Simulation summary

compound & space group & functional & remark & bulk modulus divided by modulus of rigidity & P-wave velocity V$_P$ [km/s] & shear-wave speed c$_s$ [km/s] & average sound velocity [km/s] & Debye temperature θ$_D$ [K] & minimum phonon thermal conductivity [W m⁻¹ K⁻¹] \\
\hline
Mo1 Si6 V2 & No. 21 & r²SCAN & metallic, and in good metals electrons carry most of the heat & 1.18 & 8.90 & 5.61 & 6.17 & 786 & 2.0 \\
Hf4 In1 S8 & No. 166 & r2SCAN+rVV10 & metallic, and in good metals electrons carry most of the heat & 1.14 & 3.24 & 2.06 & 2.26 & 229 & 0.47 \\
CsHIF7 & P-1 & r²SCAN & - & 2.44 & 2.32 & 1.19 & 1.34 & 156 & 0.40 \\
Cr1 Ni2 Se6 & No. 12 & r2SCAN+rVV10 & metallic, and in good metals electrons carry most of the heat & 5.10 & 3.15 & 1.24 & 1.41 & 155 & 0.43 \\